DFT results

compound & space group & system & method & remark & result \\
\hline
barytocalcite barium calcium carbonate & - & O vacancy (VO), Wyckoff position 4f (0.35, 0.54, 0.11) & r2SCAN with HSE06 band edges & - & ε(1−/2−) − E$_{v}$ 6.18 eV; E$_{c}$ − ε(1−/2−) 0.54 eV \\
InSe$_{3}$ & P1 & Se vacancy (VSe), site at 0.98 0.73 0.35, multiplicity 1, Wyckoff letter a & DD-RSH-CAM & further charges may be stable & ε(2+/1+) − E$_{v}$ 0.10 eV; E$_{c}$ − ε(2+/1+) 1.49 eV; ε(1+/0) − E$_{v}$ 0.40 eV; E$_{c}$ − ε(1+/0) 1.18 eV \\
CaZr2TeO8 & Cmmm & Sb on Te's site & HSE & further charges may be stable & ε(0/1−) − E$_{v}$ 0.65 eV; E$_{c}$ − ε(0/1−) 3.29 eV \\
β-Cs$_{2}$I$_{4}$O$_{11}$ & - & Ho substituting for Cs (HoCs), 4e Wyckoff site, (x, y, z) = (0.37, 0.25, 0.43) & r2SCAN with HSE06 band edges & further charges may be stable; 4f levels left out & ε(2+/0) − E$_{v}$ 2.41 eV; E$_{c}$ − ε(2+/0) 1.92 eV \\
4H-zinc monosulfide & - & S interstitial (S$_{i}$) & HSE & - & ε(2+/1+) − E$_{v}$ 0.23 eV; E$_{c}$ − ε(2+/1+) 3.17 eV; ε(1+/0) − E$_{v}$ 0.61 eV; E$_{c}$ − ε(1+/0) 2.79 eV; ε(0/2−) − E$_{v}$ 3.14 eV; E$_{c}$ − ε(0/2−) 0.26 eV \\
Bi2(SeO3)3 & P21/c & interstitial Li & r2SCAN with HSE06 band edges & further charges may be stable & ε(1+/0) − E$_{v}$ 3.21 eV; E$_{c}$ − ε(1+/0) 1.57 eV \\
BaZrO3 & I4/mcm & Zr on Ba's site & DD-RSH-CAM & further charges may be stable & ε(2+/1+) − E$_{v}$ 4.66 eV; E$_{c}$ − ε(2+/1+) 1.17 eV; ε(1+/0) − E$_{v}$ 5.29 eV; E$_{c}$ − ε(1+/0) 0.54 eV \\
La3BO3N2 & Pnma & N vacancy, site 4c at 0.24 0.25 0.3 & r2SCAN with HSE06 band edges & further charges may be stable & ε(3+/2+) − E$_{v}$ 1.30 eV; E$_{c}$ − ε(3+/2+) 0.85 eV; ε(2+/1+) − E$_{v}$ 1.43 eV; E$_{c}$ − ε(2+/1+) 0.72 eV \\